Simulation summary

crystal  space group  functional  remark  result
BiSe  R-3m  HSE06+D3  -  unit cell volume (hexagonal axes) 313.6 Å³; number of formula units Z 6
CaNF  P2/m  DFT-r2SCAN  -  unit cell volume 181.8 Å³; number of atoms in the cell 12
Pt5La  R3m  DFT-r2SCAN  -  unit cell volume (hexagonal axes, Z = 3) 328.7 Å³
IrCoTa2Zr2Si4  C222  DFT-HSE06  doubtful  unit cell volume (Z = 2) 325.8 Å³
SnMgN2  I-42d  PET-MAD-S 1.6 (machine-learned potential)  -  unit cell volume 224.2 Å³; number of formula units Z 4
AlZn  Cmmm  PET-OMAD-S (machine-learned potential)  -  unit cell volume 63.44 Å³; number of atoms in the cell 4
YSc3O6  R3  SevenNet-0+D3(BJ) (machine-learned potential)  -  unit cell volume (hexagonal axes, 30 atoms) 381.4 Å³; volume per atom 12.71 Å³
TlNaF4  I4_1/amd  r2SCAN+rVV10  -  unit cell volume (Z = 4) 304.1 Å³
AgKC2  P4_2/mmc  DFT-HSE06  doubtful: two programs disagree under PBEsol  unit cell volume (Z = 2) 209.9 Å³; volume per atom 26.24 Å³
Sb4SSe2Te3  Cm  PBE+D3(BJ)  -  unit cell volume 567.4 Å³; number of formula units Z 2; volume per atom 28.37 Å³
gamma-H4NBr  P4/nmm  r2SCAN+D3(BJ)  -  unit cell volume 128.4 Å³; number of formula units Z 2; volume per atom 10.70 Å³
ZrPdCuIn  F-43m  LAK  -  unit cell volume 290.0 Å³; number of formula units Z 4; volume per atom 18.12 Å³
AgNaCsCl3  P2_1/m  r2SCAN+rVV10  -  unit cell volume 339.0 Å³; number of formula units Z 2
NiLiNaF6  P321  r2SCAN+U  -  unit cell volume (27 atoms) 310.0 Å³
Al3GaIn4As8  I-4m2  DFT-r2SCAN  -  unit cell volume 815.9 Å³; number of atoms in the cell 32; volume per atom 25.50 Å³
BiLi5O5  C2/m  DFT-PBEsol  -  unit cell volume (22 atoms) 232.1 Å³; volume per atom 10.55 Å³